Computed values

* monoclinic HfO2 (space group P21/c), Li in an interstitial position complexed with a Ti atom occupying a Hf lattice site (Li_i–Ti_Hf): HSE06 (remark: shallow levels aren't counted) most positive stable charge state 2 e, lowest stable charge state -1 e
* anatase TiO2, Mg atom occupying a Ti lattice site complexed with a Mg atom occupying a Ti lattice site (Mg_Ti–Mg_Ti): HSE06 (remark: the host may rearrange around Mg_Ti–Mg_Ti(0); shallow levels aren't counted) most positive stable charge state 0 e
* diamond cubic Si (space group Fd-3m), Se on Si's site next to interstitial O: HSE06 (remark: shallow levels aren't counted) most positive stable charge state 2 e, lowest stable charge state 0 e
* ZnSe, H in an interstitial position complexed with a vacant Se site (H_i–Va_Se): HSE06 (remark: shallow levels aren't counted) most positive stable charge state 1 e, lowest stable charge state -1 e
* beta-Ga2O3, Fe atom occupying a Ga lattice site (Fe_Ga): HSE06 (remark: shallow levels aren't counted) most positive stable charge state 1 e, lowest stable charge state -1 e
* zircon-type HfSiO4, Ti atom occupying a Hf lattice site complexed with a Si-on-Hf antisite (Ti_Hf–Si_Hf): HSE06 (remark: the host may rearrange around Si_Hf–Ti_Hf(+2); shallow levels aren't counted) most positive stable charge state 2 e
* wurtzite ZnO (space group P63mc), Ag on Zn's site next to interstitial H: HSE06 (remark: shallow levels aren't counted) most positive stable charge state 1 e, lowest stable charge state 0 e
* low quartz (SiO2), Cu in an interstitial position complexed with a C atom occupying a Si lattice site (Cu_i–C_Si): HSE06 (remark: C_Si–Cu_i can rearrange into a lower defect; shallow levels aren't counted) most positive stable charge state 2 e
* β-Si3N4 (space group P63/m), H in an interstitial position complexed with a Mg atom occupying a Si lattice site (H_i–Mg_Si): HSE06 (remark: shallow levels aren't counted) most positive stable charge state 0 e, lowest stable charge state -3 e
* GaN, F in an interstitial position complexed with a B atom occupying a Ga lattice site (F_i–B_Ga): HSE06 (remark: B_Ga–F_i(+1) can rearrange into a lower defect; B_Ga–F_i can rearrange into a lower defect; the host may rearrange around B_Ga–F_i(+1); shallow levels aren't counted) most positive stable charge state 1 e
* AlN, Li atom occupying an Al lattice site complexed with a Hf atom occupying an Al lattice site (Li_Al–Hf_Al): HSE06 (remark: shallow levels aren't counted) most positive stable charge state 1 e, lowest stable charge state -1 e
* InP, vacant In site complexed with a Sn atom occupying an In lattice site (Va_In–Sn_In): HSE06 (remark: Sn_In–v_In(+1) can rearrange into a lower defect; Sn_In–v_In can rearrange into a lower defect; shallow levels aren't counted) most positive stable charge state 1 e